| Compound | Symmetry | Functional | Result |
|---|---|---|---|
| CrMnSi₂ | P2₁, #4 | r2SCAN | Cr 3d orbital occupancy per atom 5.4; occupied Cr 3d band centre relative to E_F -2.12 eV; Mn 3d orbital occupancy per atom 6.0; occupied Mn 3d band centre relative to E_F -2.29 eV; Si 3p orbital occupancy per atom 2.8; occupied Si 3p band centre relative to E_F -4.42 eV |
| La₃Al₂O₇ | I4/mmm, #139 | r2SCAN | La 5d orbital occupancy per atom 1.3; occupied La 5d band centre relative to E_F -6.03 eV; La 4f orbital occupancy per atom 0.3; occupied La 4f band centre relative to E_F -4.37 eV; Al 3p orbital occupancy per atom 0.6; occupied Al 3p band centre relative to E_F -8.14 eV |
| Y₂MgZn₄Ga₃ | P-4m2, #115 | r2SCAN | Y 4d orbital occupancy per atom 2.4; occupied Y 4d band centre relative to E_F -2.10 eV; Zn 3d orbital occupancy per atom 9.9; occupied Zn 3d band centre relative to E_F -7.61 eV; Ga 4s orbital occupancy per atom 1.4; occupied Ga 4s band centre relative to E_F -6.79 eV |
| K2AgCaBr5 | Cmc21 | r2SCAN+rVV10 | K 3p orbital occupancy per atom 6.0; VBM-referenced center of mass of the occupied K 3p partial DOS -12.77 eV; Ag 4d orbital occupancy per atom 9.9; VBM-referenced center of mass of the occupied Ag 4d partial DOS -2.17 eV; Br 4p orbital occupancy per atom 5.7; VBM-referenced center of mass of the occupied Br 4p partial DOS -2.21 eV |
| Cs(NH₃)NH₂ | Pnma, #62 | r2SCAN | Cs 5p orbital occupancy per atom 6.0; VBM-referenced center of mass of the occupied Cs 5p partial DOS -8.31 eV; N 2p orbital occupancy per atom 4.4; VBM-referenced center of mass of the occupied N 2p partial DOS -3.90 eV; H 1s orbital occupancy per atom 0.5; VBM-referenced center of mass of the occupied H 1s partial DOS -6.61 eV |
| Y3Co8Ga | R3m | r2SCAN | Y 4d orbital occupancy per atom 2.4; occupied Y 4d band centre relative to E_F -2.54 eV; Co 3d orbital occupancy per atom 7.8; occupied Co 3d band centre relative to E_F -2.45 eV; Ga 4s orbital occupancy per atom 1.3; occupied Ga 4s band centre relative to E_F -6.85 eV |
| Zr₂CrAl₃ | P6₃/mmc, #194 | r2SCAN | Zr 4d orbital occupancy per atom 3.1; occupied Zr 4d band centre relative to E_F -1.82 eV; Cr 3d orbital occupancy per atom 5.0; occupied Cr 3d band centre relative to E_F -2.26 eV; Al 3p orbital occupancy per atom 2.4; occupied Al 3p band centre relative to E_F -3.28 eV |
| AuZn2Ga8 | C2/m | r2SCAN | Au 5d orbital occupancy per atom 9.5; occupied Au 5d band centre relative to E_F -5.80 eV; Zn 3d orbital occupancy per atom 10; occupied Zn 3d band centre relative to E_F -7.97 eV; Ga 4s orbital occupancy per atom 1.2; occupied Ga 4s band centre relative to E_F -6.10 eV |
| Nb₄AgAu₅ | P4/mmm, #123 | r2SCAN | Nb 4d orbital occupancy per atom 4.3; occupied Nb 4d band centre relative to E_F -2.31 eV; Ag 4d orbital occupancy per atom 9.9; occupied Ag 4d band centre relative to E_F -4.61 eV; Au 5d orbital occupancy per atom 9.6; occupied Au 5d band centre relative to E_F -5.24 eV |
| HfZrTiNi4As4 | Pm | r2SCAN | Ni 3d orbital occupancy per atom 8.9; occupied Ni 3d band centre relative to E_F -2.33 eV; As 4s orbital occupancy per atom 1.6; occupied As 4s band centre relative to E_F -12.28 eV; As 4p orbital occupancy per atom 3.8; occupied As 4p band centre relative to E_F -4.48 eV |
| RhIr₃Ge₄ | Pm, #6 | r2SCAN | Rh 4d orbital occupancy per atom 8.4; occupied Rh 4d band centre relative to E_F -2.66 eV; Ir 5d orbital occupancy per atom 8.1; occupied Ir 5d band centre relative to E_F -2.95 eV; Ge 4s orbital occupancy per atom 1.4; occupied Ge 4s band centre relative to E_F -9.27 eV |
| PdC₆N₄H₈Cl₂ | P-1, #2 | r2SCAN+rVV10 | Pd 4d orbital occupancy per atom 8.7; VBM-referenced center of mass of the occupied Pd 4d partial DOS -1.69 eV; C 2p orbital occupancy per atom 2.9; VBM-referenced center of mass of the occupied C 2p partial DOS -5.05 eV; N 2p orbital occupancy per atom 3.3; VBM-referenced center of mass of the occupied N 2p partial DOS -5.96 eV |